First-principles data

At the r2SCAN level, Ba2Ru3O10 in C2/m (at 600 K) shows a frequency below which phonons contribute 50% of κ_L in 100 nm grains of 63 cm-1 and a frequency below which phonons contribute 90% of κ_L in 100 nm grains of 384 cm-1.
According to r2SCAN, NbFeSb in F4̄3m (600 K) has a frequency below which phonons contribute 50% of κ_L in 100 nm grains of 123 cm-1 and a frequency below which phonons contribute 90% of κ_L in 100 nm grains of 212 cm-1.
According to r2SCAN, SrEr₂S₄ in Pnma (300 K) has a frequency below which phonons contribute 50% of κ_L in 100 nm grains of 54 cm-1 and a frequency below which phonons contribute 90% of κ_L in 100 nm grains of 118 cm-1.
At the r²SCAN+rVV10 level, CsNdS₂ in P6₃/mmc (300 K) shows a frequency below which phonons contribute 50% of κ_L in 100 nm grains of 58 cm-1 and a frequency below which phonons contribute 90% of κ_L in 100 nm grains of 117 cm-1.
According to r2SCAN, Na₂CoS₂ in Ibam (300 K) has a frequency below which phonons contribute 50% of κ_L in 100 nm grains of 56 cm-1 and a frequency below which phonons contribute 90% of κ_L in 100 nm grains of 153 cm-1.
According to r2SCAN, GaSi3C3N in Pm (at 600 K) has a frequency below which phonons contribute 50% of κ_L in 100 nm grains of 242 cm-1 and a frequency below which phonons contribute 90% of κ_L in 100 nm grains of 427 cm-1.
At the r²SCAN+U level, GdV(PO4)2 in C2 (at 300 K) shows a frequency below which phonons contribute 50% of κ_L in 100 nm grains of 82 cm-1 and a frequency below which phonons contribute 90% of κ_L in 100 nm grains of 367 cm-1.
According to r2SCAN, Na2GeS3 in P21/c (at 300 K) has a frequency below which phonons contribute 50% of κ_L in 100 nm grains of 40 cm-1 and a frequency below which phonons contribute 90% of κ_L in 100 nm grains of 193 cm-1.
According to r2SCAN, K₃Tb(PO₄)₂ in P2₁/m (300 K) has a frequency below which phonons contribute 50% of κ_L in 100 nm grains of 56 cm-1 and a frequency below which phonons contribute 90% of κ_L in 100 nm grains of 199 cm-1.
At the r²SCAN+rVV10 level, BaMn2Bi2 in I4/mmm (at 300 K) shows a frequency below which phonons contribute 50% of κ_L in 100 nm grains of 45 cm-1 and a frequency below which phonons contribute 90% of κ_L in 100 nm grains of 96 cm-1.
According to r²SCAN+rVV10, CsTlY₂S₄ in P6̄m2 (300 K) has a frequency below which phonons contribute 50% of κ_L in 100 nm grains of 97 cm-1 and a frequency below which phonons contribute 90% of κ_L in 100 nm grains of 158 cm-1.
At the r²SCAN+U+rVV10 level, Ti₃SeCl₇ in P3 (300 K) shows a frequency below which phonons contribute 50% of κ_L in 100 nm grains of 49 cm-1 and a frequency below which phonons contribute 90% of κ_L in 100 nm grains of 124 cm-1.